According to r2SCAN+U, MnZnF₅ (C2/c, No. 15) has a net spin moment of 0.00 μB per atom.